Calculated properties

formula	symmetry	system	theory	result
VW3Se8	P-6m2	at 300 K	r2SCAN+rVV10	lattice thermal conductivity (a) 49 W/(m K); lattice thermal conductivity (b) 49 W/(m K); lattice thermal conductivity (c) 0.89 W/(m K)
Ba2InOsO6	Fm-3m	-	HSE06	calculated least direct gap 2.63 eV